Computed values

crystal; symmetry; case; method; formation energy with Fermi level at valence band top (charge +3) [eV]; formation energy with Fermi level at valence band top (charge +2) [eV]; formation energy with Fermi level at valence band top (charge +1) [eV]; formation energy with Fermi level at valence band top (charge 0) [eV]; formation energy with Fermi level at valence band top (charge -1) [eV]
monoclinic Y₅ScN₆; C2/m; C_N center, Wyckoff position 8j (0.24, 0.34, 0.75), chemical potential limit giving the lowest defect formation energy; r2SCAN with HSE06 band edges; 0.18; 1.08; 0.68; 1.10; 1.87